r2SCAN predicts that YNiGa5 (P4/mmm) has a magnetic moment per formula unit of 0.00 μB.